Simulation summary

formula & symmetry & functional & cell volume [Å³] & number of formula units Z \\
\hline
InGaN2 & C2 & r2SCAN meta-GGA & 1388 & 26 \\